1. TbTh3 in Pm-3m: DFT-r2SCAN (remark: 4f moments left out) total spin moment 0.00 μB/formula unit
2. CaAl2Si2-type BaCd2As2 in P-3m1: r²SCAN+rVV10 total magnetic moment 0.00 μB/formula unit
3. SrZnH4 in I41/a: DFT-r2SCAN total spin moment 0.00 μB/formula unit
4. tetragonal Pd2Ti3 in P4/mmm: DFT-PBEsol magnetic moment 0.00 μB/formula unit
5. PbOsF6 in R-3m: DFT (LDA) (remark: another spin order may be lower) total spin moment 2.0 μB/formula unit
6. tetragonal CuPr2O4 in I4/mmm: DFT-r2SCAN (remark: other calculations of this phase find no net moment) magnetic moment 3.51 μB per formula unit
7. rhombohedral Sn2KCsF6 in R3: r²SCAN+rVV10 net moment 0.00 μB/formula unit
8. monoclinic CuF2: r²SCAN+D3 (remark: in its own antiferromagnetic order) magnetic moment per formula unit 0.00 μB
9. LaFeGe in P-6m2: DFT-r2SCAN net magnetic moment 0.00 μB per formula unit
10. monoclinic Cu3RbSe2 in C2: r²SCAN+rVV10 total magnetic moment 0.00 μB per formula unit
11. orthorhombic BiIn13Ba2Te2 in Cmcm: DFT-r2SCAN magnetic moment per formula unit 0.00 μB
12. Ti6AlSnH2 in Fm-3m: DFT-r2SCAN (remark: the magnetic order is undecided) total magnetic moment per formula unit 0.97 μB
13. orthorhombic NiCsBF6 in Imma: PBE+U net magnetic moment 0.00 μB per formula unit
14. hexagonal InYBa3Sb4 in P6_3mc: DFT-r2SCAN net magnetisation per formula unit 0.00 Bohr magnetons
15. BaAlSn in P-6m2: r²SCAN+rVV10 total spin moment per formula unit 0.00 μB
16. CdGaAsS in Pca21: DFT-r2SCAN magnetic moment per formula unit 0.00 μB
17. K2Cu3Zn(PO4)3F in P21/m: r²SCAN+U total magnetic moment 0.00 μB per formula unit
18. rhombohedral IrLa7I12 in R-3: r²SCAN+rVV10 total magnetic moment 0.00 μB per formula unit
19. AuVO2 in Ama2: DFT-r2SCAN total spin moment 0.00 μB/formula unit
20. monoclinic IrTiMnO6 in Pc: r²SCAN+U (remark: the magnetic order is undecided) magnetic moment per formula unit 3.00 μB
21. tetragonal Mg2AgKF6 in P4/mmm: DFT-r2SCAN net moment per formula unit 0.00 μB
22. tetragonal MoFe5Ge2 in P-4m2: DFT-HSE06 (remark: another spin order may be lower) net magnetisation per formula unit 14.40 Bohr magnetons
23. hexagonal Li5ON in P-6m2: DFT-r2SCAN net moment per formula unit 0.00 μB
24. Na6Li2MnO6 in R-3: DFT-r2SCAN total spin moment 3.0 μB/formula unit